DFT results

[r2SCAN+rVV10] CsLiYCl5 (C2/c, monoclinic): energy above hull = 59 meV/atom, cohesive energy = 4.14 eV/atom, density = 2.74 g/cm³
[DFT (r2SCAN)] AgVCl6 (R-3, rhombohedral): energy above hull = 30 meV/atom, cohesive energy = 2.97 eV/atom, density = 3.38 g/cm³
[DFT (r2SCAN)] Ba3AlN3 (P21/c, monoclinic): energy above hull = 57 meV/atom, cohesive energy = 4.33 eV/atom, density = 5.80 g/cm³
[r2SCAN+rVV10] C12H18N2O2 (C2/c, monoclinic): energy above hull = 166 meV/atom, cohesive energy = 4.60 eV/atom, density = 1.39 g/cm³
[r2SCAN+rVV10] C40H32N2O2 (C2): energy above hull = 154 meV/atom, cohesive energy = 5.31 eV/atom, density = 1.34 g/cm³
[r2SCAN+rVV10] Ba2Mg2Bi2Sb (C2/m, monoclinic): energy above hull = 107 meV/atom, cohesive energy = 3.12 eV/atom, density = 5.79 g/cm³, formation energy with spin-orbit coupling = -0.830 eV/atom
[DFT (r2SCAN)] BaAl2SiS6 (P1): energy above hull = 0.0 meV/atom, cohesive energy = 4.60 eV/atom, density = 2.95 g/cm³
[DFT (r2SCAN)] CaCu3Ga2Ru2O12 (Pn-3, cubic): energy above hull = 0.0 meV/atom, cohesive energy = 4.81 eV/atom, density = 6.36 g/cm³
[DFT (r2SCAN)] MnRuP (Amm2, orthorhombic): energy above hull = 261 meV/atom, cohesive energy = 4.72 eV/atom, density = 8.12 g/cm³
[r2SCAN+rVV10] Tl2BiP2S7 (C2/c, monoclinic): energy above hull = 0.0 meV/atom, cohesive energy = 3.46 eV/atom, density = 4.93 g/cm³, formation energy with spin-orbit coupling = -0.412 eV/atom
[DFT (r2SCAN)] Sc4Zr3O12 (P1): energy above hull = 20 meV/atom, cohesive energy = 7.32 eV/atom, density = 4.81 g/cm³
[r2SCAN+rVV10] Ca3GeCl8 (R-3m, rhombohedral): energy above hull = 43 meV/atom, cohesive energy = 4.07 eV/atom, density = 2.46 g/cm³